With r2SCAN with HSE06 band edges, we obtain for the Zn_Ca defect in monoclinic Ca5ZnO6 [C2/m] (site 4g at 0 0.34 0, in the growth that favours it most) (remark: further charges may be stable) a formation energy with Fermi level in mid gap of 0.28 eV.

Calculations on Eu on Bi's site in DyBi2O4I [P4/mmm] (in the growth that favours it most) with r2SCAN with HSE06 band edges (remark: further charges may be stable) yield a formation energy with Fermi level in mid gap of 0.38 eV.

Calculations on Bi on S's site in BiCuS2 [Pnma] (site 4c at 0.14 0.25 0.4, in the growth that favours it most) with r2SCAN+rVV10 with HSE06 band edges (remark: further charges may be stable) yield a formation energy with Fermi level in mid gap of 1.59 eV.

Calculations on the Lu_Ti defect in monoclinic Lu2Ti4O11 [C2/c] (site 8f at 0.03 0.48 0.4, in the growth that favours it most) with r2SCAN with HSE06 band edges (remark: further charges may be stable) yield a formation energy with Fermi level in mid gap of 1.16 eV.

Calculations on the N_O defect in orthorhombic LaRhO3 (site 8d at 0.2 0.55 0.7, in the growth that favours it most) with r2SCAN with HSE06 band edges yield a formation energy with Fermi level in mid gap of 2.63 eV.

Calculations on the Cu_Zn defect in 8H-ZnS [P63mc] (site 2b at 1/3 2/3 0.12, in the growth that favours it most) with r2SCAN with HSE06 band edges yield a formation energy with Fermi level in mid gap of 0.05 eV.

Calculations on interstitial H in AcBi3S6 [P21/m] (in the growth that favours it most) with r2SCAN+rVV10 with HSE06 band edges yield a formation energy with Fermi level in mid gap of 0.90 eV.

With r2SCAN with HSE06 band edges, we obtain for the N_C defect in 8H-SiC (site 2b at 1/3 2/3 0.84, in the growth that favours it most) (remark: further charges may be stable) a formation energy with Fermi level in mid gap of 0.02 eV.

With r2SCAN+rVV10 with HSE06 band edges, we obtain for the As_Se defect in zinc-blende CdSe [F-43m] (in the growth that favours it most) a formation energy with Fermi level in mid gap of 0.93 eV.

With r2SCAN+rVV10 with HSE06 band edges, we obtain for the As_P defect in orthorhombic CdSnAsP [I212121] (in the growth that favours it most) a formation energy with Fermi level in mid gap of -0.02 eV.

Calculations on interstitial H in YSc2In3Se6 [C2/m] (in the growth that favours it most) with r2SCAN+rVV10 with HSE06 band edges yield a formation energy with Fermi level in mid gap of 1.23 eV.

With r2SCAN with HSE06 band edges, we obtain for Se on Al's site in AgAl3As2Se2 [P-4m2] (site 1d at 0 0 0.5, in the growth that favours it most) a formation energy with Fermi level in mid gap of 3.03 eV.

With r2SCAN with HSE06 band edges, we obtain for the F_O defect in triclinic KLi4NbO5 [P-1] (site 2i at 0.47 0.16 0.78, in the growth that favours it most) (remark: further charges may be stable) a formation energy with Fermi level in mid gap of -0.01 eV.

Calculations on the Ge_Be defect in tetragonal Ag2BeGeS4 [I-4] (in the growth that favours it most) with r2SCAN with HSE06 band edges (remark: further charges may be stable) yield a formation energy with Fermi level in mid gap of 1.22 eV.

Calculations on the V_Cu defect in hexagonal Dy3CuGeSe7 [P63] (in the growth that favours it most) with r2SCAN with HSE06 band edges (remark: further charges may be stable) yield a formation energy with Fermi level in mid gap of 0.37 eV.

With r2SCAN with HSE06 band edges, we obtain for the Tb_La defect in hexagonal La3ZnAlS7 [P63] (in the growth that favours it most) (remark: further charges may be stable) a formation energy with Fermi level in mid gap of 0.43 eV.